Calculated properties

Calculations on Ca₂TiSnSi₂O₁₀ [P1̄] with r2SCAN yield a S_vib(50 K) of 14 J/(mol K), a S_vib(100 K) of 59 J/(mol K), a S_vib(200 K) of 168 J/(mol K), a S_vib(298 K) of 267 J/(mol K), a S_vib(600 K) of 493 J/(mol K) and a S_vib(1000 K) of 683 J/(mol K).
Calculations on zeta-Fe2N-type W₂C with r2SCAN yield a S_vib(50 K) of 6.6 J/(mol K), a S_vib(100 K) of 25.2 J/(mol K), a S_vib(200 K) of 55.2 J/(mol K), a S_vib(298 K) of 77.1 J/(mol K), a S_vib(600 K) of 122.4 J/(mol K) and a S_vib(1000 K) of 159.0 J/(mol K). When W2C (β) is measured, the standard entropy is 81.6 J/(mol K) (single crystal).
Calculations on LaPtSbO6 [P312] with r2SCAN yield a S_vib(50 K) of 15.3 J/(mol K), a S_vib(100 K) of 48.6 J/(mol K), a S_vib(200 K) of 117.9 J/(mol K), a S_vib(298 K) of 178.2 J/(mol K), a S_vib(600 K) of 311.4 J/(mol K) and a S_vib(1000 K) of 420.3 J/(mol K).
With r2SCAN, we obtain for CuAuF₆ [R3̄] a S_vib(50 K) of 16.8 J/(mol K), a S_vib(100 K) of 56.8 J/(mol K), a S_vib(200 K) of 138.4 J/(mol K), a S_vib(298 K) of 202.4 J/(mol K), a S_vib(600 K) of 331.2 J/(mol K) and a S_vib(1000 K) of 430.4 J/(mol K).